DFT results

NiPd3Ge4 (#6) was studied in PBEsol, where its unit cell volume (Z = 1) equals 121.4 Å³.
Within PET-OMAD-S (machine-learned potential), AgAl7 (#47) is found to have a unit cell volume (8 atoms) of 129.8 Å³.
Within PET-OMat-S (machine-learned potential), Cs3RbMg4P4 (I4mm) is found to have a unit cell volume of 710.0 Å³ and a number of atoms in the cell of 24.
Within r2SCAN, Mg3ZrPt2 (#26) is found to have a unit cell volume of 223.9 Å³ and a number of formula units Z of 2.
Within r2SCAN, LuZr3N4 (#221) is found to have a unit cell volume (Z = 1) of 98.48 Å³.
Within MACE-MPA-0 (machine-learned potential), SrMgMn2O5 (#47) (remark: not the ground state) is found to have a unit cell volume (9 atoms) of 112.8 Å³.
CsKAgSb (#57) was studied in r2SCAN+rVV10, where its unit cell volume (16 atoms) equals 590.2 Å³.
TiCd3 (#194) was studied in r2SCAN, where its unit cell volume (Z = 2) equals 161.8 Å³.
Within PET-MAD-S 1.6 (machine-learned potential), Fr2KTl3Cl6 (#38) is found to have a unit cell volume of 899.4 Å³ and a number of formula units Z of 2.
Within r2SCAN+rVV10, AgSn2Bi3 (#9) is found to have a unit cell volume of 878.8 Å³, a number of formula units Z of 4 and a volume per atom of 36.62 Å³.
Within AM05, delafossite copper aluminum oxide (#166) is found to have a unit cell volume (hexagonal axes, Z = 3) of 119.4 Å³.
RuIr3 (#123) was studied in PET-OMat-S (machine-learned potential), where its unit cell volume equals 57.24 Å³ and its number of atoms in the cell equals 4.
Within r2SCAN, PbSn4S5 (#166) is found to have a unit cell volume (hexagonal axes, Z = 3) of 748.1 Å³.
Within HSE12s, strontium plumbate (#140) is found to have a unit cell volume (20 atoms) of 286.3 Å³.
Within r2SCAN, Li2HgSiO4 (I-42m) is found to have a unit cell volume of 177.3 Å³ and a number of formula units Z of 2.
Within r2SCAN, CaSc2Te4 (#97) is found to have a unit cell volume (14 atoms) of 486.2 Å³.